Calculated properties

Compound	Symmetry	Theory	Result
TiNbPd6	P4/mmm	DFT-r2SCAN	volume of the conventional unit cell (Z = 1) 120.7 Å³
MoTaW4	Cmmm, No. 65	DFT-PBEsol	volume of the conventional unit cell (12 atoms) 190.7 Å³
CdHgS2	P3m1, No. 156	r²SCAN+rVV10	volume of the conventional unit cell 101.3 Å³; number of atoms in the cell 4; volume per atom 25.33 Å³
hexagonal BaZrSe3	P63/mmc	DFT-PBE	volume of the conventional unit cell 289.5 Å³; number of formula units Z 2
orthorhombic HNaO	-	DFT-PBE	volume of the conventional unit cell (Z = 4) 134.8 Å³
alpha-BiNbO4	-	SevenNet-l3i5 (machine-learned potential)	volume of the conventional unit cell 351.7 Å³; number of atoms in the cell 24
Ga2Al2P3Sb	P3m1	DFT-HSE06	volume of the conventional unit cell 179.3 Å³; number of atoms in the cell 8
Al2O6SiZn	I4/m, No. 87	r²SCAN+D3(BJ)	volume of the conventional unit cell (20 atoms) 200.5 Å³; volume per atom 10.03 Å³
In4NSb3	Amm2, No. 38	PET-OMat-S (machine-learned potential)	volume of the conventional unit cell (Z = 2) 487.9 Å³
Ga3MoTi2	Cmmm, No. 65	DFT-r2SCAN	volume of the conventional unit cell 184.8 Å³; number of atoms in the cell 12
stannite-type Cu2GeSe4Zn	-	DFT (LDA)	volume of the conventional unit cell 332.0 Å³; number of formula units Z 2
YRhAl4Ge2	R-3m	DFT-r2SCAN	volume of the conventional unit cell (hexagonal axes) 459.0 Å³; number of formula units Z 3
F4Xe	P2_1/c, No. 14	r²SCAN+D4	volume of the conventional unit cell 162.6 Å³; number of formula units Z 2
HfTi3O8	P2	SevenNet-0 (machine-learned potential)	volume of the conventional unit cell 132.1 Å³; number of formula units Z 1
ErSi	Cmcm	SCAN	volume of the conventional unit cell (Z = 4) 164.1 Å³; volume per atom 20.51 Å³
BiCl6CsRbTl	F-43m, No. 216	DFT-PBEsol	volume of the conventional unit cell 1431 Å³; number of atoms in the cell 40
Mo3FeB3	Cmcm	DFT-r2SCAN	volume of the conventional unit cell (Z = 4) 289.2 Å³
Ge2TaZr	R-3m, No. 166	PET-OMat-S (machine-learned potential)	volume of the conventional unit cell (hexagonal axes) 231.7 Å³; number of atoms in the cell 12
wurtzite SiGe	P63mc	DFT (LDA)	volume of the conventional unit cell (4 atoms) 84.20 Å³
P5Pd3Sr6	Cm, No. 8	DFT-r2SCAN	volume of the conventional unit cell 751.0 Å³; number of atoms in the cell 28; volume per atom 26.82 Å³
La3Ni2Sn3	Cmcm, No. 63	DFT-r2SCAN	volume of the conventional unit cell (Z = 4) 805.1 Å³
AlLa2N5Sc2	R3m, No. 160	DFT-PBEsol	volume of the conventional unit cell (hexagonal axes) 392.0 Å³; number of atoms in the cell 30
Pd4S	P-42_1c, No. 114	rev-vdW-DF2	volume of the conventional unit cell (Z = 2) 148.6 Å³
Al5CsS8	C2/m, No. 12	MACE-MPA-0 (machine-learned potential)	volume of the conventional unit cell (Z = 2) 558.0 Å³; volume per atom 19.93 Å³
FeO2Rb	P4_2/ncm, No. 138	r²SCAN+U	volume of the conventional unit cell (Z = 12) 888.5 Å³
trigonal Te	P3_121, No. 152	DFT-PBEsol	volume of the conventional unit cell 95.41 Å³; number of atoms in the cell 3
MgS4Se4Zn7	P3m1, No. 156	DFT-PBEsol	volume of the conventional unit cell 338.5 Å³; number of atoms in the cell 16; volume per atom 21.15 Å³
La2Se3	R-3m, No. 166	MACE-MPA-0+D3(BJ) (machine-learned potential)	volume of the conventional unit cell (hexagonal axes, 15 atoms) 488.0 Å³
Ba3In2O5Se	P4/mmm	DFT (LDA)	volume of the conventional unit cell 198.2 Å³; number of formula units Z 1
CoZn3	I4/mmm	DFT-r2SCAN	volume of the conventional unit cell 101.7 Å³; number of formula units Z 2
Co2GePd2Si3	Pm, No. 6	MACE-MPA-0 (machine-learned potential)	volume of the conventional unit cell 108.8 Å³; number of formula units Z 1; volume per atom 13.60 Å³
As2Si	P-3m1, No. 164	r²SCAN+rVV10	volume of the conventional unit cell 266.5 Å³; number of atoms in the cell 12